Simulation summary

MgY2GeO6 (R-3, rhombohedral) was studied in DFT-HSE06, where its cell volume V (hexagonal axes) equals 328.1 Å³ and its number of formula units Z equals 3.
BaLaAu2Zn (Pmmn, orthorhombic) was studied in DFT-r2SCAN, where its cell volume V (Z = 2) equals 271.1 Å³.
Within DFT-r2SCAN, RhB (P-6m2) is found to have a cell volume V of 20.75 Å³, a number of atoms in the cell of 2 and a volume per atom of 10.38 Å³.
Within MACE-MPA-0 (machine-learned potential), ordered InI0.5Cl0.5 (C2/m, monoclinic) (remark: doubtful: it relaxed to a cell whose proportions differ from the given one's by over 8%) is found to have a cell volume V of 697.4 Å³, a number of atoms in the cell of 16 and a volume per atom of 43.59 Å³.